First-principles data

r2SCAN+U run on VCuNa2F7 in Pnma, no. 62 finished: m*_h,b = 6.4 mₑ, a-axis hole effective mass = 7.0 mₑ, effective mass of holes in the c direction = 9.3 mₑ
r2SCAN+U+rVV10 run on InAlVCl6 in P-31c finished: hole effective mass m_h* in the (001) plane = 30 mₑ, effective mass of holes in the c direction = 8.7 mₑ
DFT-r2SCAN run on FrTaP2O8 in C2/m, no. 12 finished: m*_h,b = 2.3 mₑ, valence-band hole effective mass at an angle of 5° to the reciprocal axis c* = 8.3 mₑ, effective hole mass along a direction 5° from the a axis = 17 mₑ
DFT-r2SCAN run on ScAuSrS3 in Pnma, no. 62 finished: m*_h,b = 0.42 mₑ, effective mass of holes in the c direction = 2.9 mₑ, a-axis hole effective mass = 5.7 mₑ
DFT-r2SCAN run on GdY15O24 in C2 finished: m*_h,b = 3.7 mₑ, effective mass of holes at 17° to the bc-plane normal = 7.4 mₑ, hole effective mass m_h* at 17° from [001] = 11 mₑ
r2SCAN+rVV10 run on NbSeSBr2 in P-1, no. 2 finished: hole effective mass m_h* at 3° from [001] = 1.2 mₑ, effective hole mass along a direction 23° from the a axis = 4.5 mₑ, hole effective mass m_h* at 8° from the b* axis = 7.5 mₑ
DFT-r2SCAN run on PtSr2O4 in Cmce, no. 64 finished: effective mass of holes in the c direction = 1.1 mₑ, a-axis hole effective mass = 1.5 mₑ
r2SCAN+rVV10 run on C8H10Br2N6O2Zn in P-1, no. 2 finished: hole effective mass at 12° from [1−10] = 5.6 mₑ, hole effective mass at 7° from [110] = 10 mₑ
r2SCAN+rVV10 run on URbTeSe in R3m, no. 160 finished: hole effective mass m_h* in the (001) plane = 1.2 mₑ
r2SCAN+rVV10 run on C8H24AsGaSi2 in P-1, no. 2 finished: effective hole mass along a direction 8 degrees from the crystallographic b axis = 6.6 mₑ, valence-band hole effective mass at an angle of 12° to the reciprocal axis c* = 26 mₑ
r2SCAN+rVV10 run on Sn2ZnBaF8 in P-1, no. 2 finished: hole effective mass m_h* at 7° from [001] = 0.87 mₑ, effective mass of holes at 9° to the bc-plane normal = 3.9 mₑ, hole effective mass m_h* at 6° from the b* axis = 23 mₑ
r2SCAN+U run on AuFeO4 in I41md, no. 109 finished: hole effective mass m_h* in the (001) plane = 1.5 mₑ, effective mass of holes in the c direction = 2.5 mₑ
r2SCAN+U run on NiLi2Cl4 in Cmmm, no. 65 finished: effective mass of holes in the c direction = 0.65 mₑ, a-axis hole effective mass = 16 mₑ
r2SCAN+U+rVV10 run on NiCl2·6H2O in C2/m, no. 12 finished: valence-band hole effective mass at an angle of 23° to the reciprocal axis c* = 8.1 mₑ, m*_h,b = 15 mₑ, effective mass of holes in the [10−1] direction = 32 mₑ
r2SCAN+rVV10 run on C18H18GeSn in P-1, no. 2 finished: effective hole mass along a direction 10 degrees from the crystallographic b axis = 5.2 mₑ, hole effective mass at 7° from [1−11] = 15 mₑ, hole effective mass at 11° from [10−1] = 25 mₑ
DFT-r2SCAN run on HgPbRb2O4 in C2, no. 5 finished: effective mass of holes at 19° to the bc-plane normal = 2.3 mₑ, m*_h,b = 3.2 mₑ, hole effective mass m_h* at 19° from [001] = 4.5 mₑ
r2SCAN+rVV10 run on C10H14Cl2N2O2Pd in P-1, no. 2 finished: hole effective mass m_h* at 16° from the b* axis = 14 mₑ, hole effective mass m_h* at 18° from [001] = 26 mₑ, effective hole mass along a direction 12° from the a axis = 41 mₑ
r2SCAN+rVV10 run on C5H11Cl2NO2PtS in P1, no. 1 finished: hole effective mass at 4° from [1−10] = 4.9 mₑ, hole effective mass at 12° from [101] = 16 mₑ, hole effective mass at 6° from [11−1] = 30 mₑ
r2SCAN+rVV10 run on Hf2SeS3 in P-3m1, no. 164 finished: hole effective mass m_h* in the (001) plane = 2.1 mₑ, effective mass of holes in the c direction = 0.31 mₑ
r2SCAN+rVV10 run on NbRbSBr4 in C2, no. 5 finished: m*_h,b = 1.4 mₑ, hole effective mass at 2° from [10−1] = 3.3 mₑ, valence-band hole effective mass at an angle of 23° to the reciprocal axis c* = 7.4 mₑ
DFT-r2SCAN run on Al5AgSe8 in C2, no. 5 finished: effective mass of holes at 12° to the bc-plane normal = 0.92 mₑ, hole effective mass m_h* at 12° from [001] = 1.8 mₑ, m*_h,b = 3.1 mₑ
DFT-r2SCAN run on Ga2Ca3O6 in I4/mmm, no. 139 finished: hole effective mass m_h* in the (001) plane = 0.78 mₑ
DFT-r2SCAN run on AgB4O6F in C2 finished: m*_h,b = 7.0 mₑ, a-axis hole effective mass = 22 mₑ
r2SCAN+rVV10 run on Cs3OAt in P63/mmc finished: hole effective mass m_h* in the (001) plane = 25 mₑ, effective mass of holes in the c direction = 6.0 mₑ
DFT-r2SCAN run on RbAmO5C in P63/mmc, no. 194 finished: hole effective mass m_h* in the (001) plane = 1.2 mₑ
DFT-r2SCAN run on Gd3ONTe2 in Pnma, no. 62 finished: m*_h,b = 0.17 mₑ, a-axis hole effective mass = 4.9 mₑ, effective mass of holes in the c direction = 8.5 mₑ
DFT-r2SCAN run on Ag3As2O8 in P21/c, no. 14 finished: hole effective mass at 12° from [10−1] = 1.4 mₑ, hole effective mass at 8° from [101] = 2.3 mₑ, m*_h,b = 5.3 mₑ
r2SCAN+rVV10 run on HfTeS4 in C2/m, no. 12 finished: hole effective mass m_h* at 3° from [001] = 0.16 mₑ, m*_h,b = 0.43 mₑ, effective mass of holes at 3° to the bc-plane normal = 0.91 mₑ
r2SCAN+rVV10 run on UCs2O2Se2 in C2/m, no. 12 finished: effective hole mass along a direction 19° from the a axis = 2.2 mₑ, m*_h,b = 4.4 mₑ, valence-band hole effective mass at an angle of 19° to the reciprocal axis c* = 5.3 mₑ
r2SCAN+rVV10 run on C2H5N3NaO4PS in P-1, no. 2 finished: effective mass of holes at 4° to the bc-plane normal = 17 mₑ
r2SCAN+rVV10 run on C2H7N4SBr in P-1, no. 2 finished: valence-band hole effective mass at an angle of 8° to the reciprocal axis c* = 2.0 mₑ, effective mass of holes at 10° to the bc-plane normal = 4.7 mₑ, effective hole mass along a direction 3 degrees from the crystallographic b axis = 9.0 mₑ
DFT-r2SCAN run on SnAu3P7 in P21/m, no. 11 finished: m*_h,b = 0.20 mₑ, effective hole mass along a direction 5° from the a axis = 0.60 mₑ, valence-band hole effective mass at an angle of 5° to the reciprocal axis c* = 1.3 mₑ